First-principles data

Ta2MoO6 in P-31m by GGA-PBEsol (remark: doubtful) -> cell volume 102.9 Å³, number of atoms in the cell 9